{"compound": "monoclinic Co₂PtO₅", "space_group": "C2/c", "method": "r2SCAN", "magnetic moment [μB/formula unit]": 0.00}